DFT results

Crystal & Symmetry & Method & Result \\
\hline
CsMnF4 & P4/n & r2SCAN+U & nearest neighbours (Mn–F) 1.83 Å; nearest neighbours (Cs–F) 3.03 Å \\
C19H12F4I2O2S & P-1 & r2SCAN+rVV10 & nearest neighbours (C–H) 1.08 Å; nearest neighbours (C–F) 1.33 Å; nearest neighbours (C–O) 1.35 Å; nearest neighbours (C–C) 1.38 Å; nearest neighbours (O–S) 1.51 Å; nearest neighbours (C–I) 2.08 Å \\